Calculated properties

At the DFT-r2SCAN level, Hf3Ti2Ir3Cu (space group P63/mcm) shows a calculated band gap E$_{g}$ of 0.00 eV.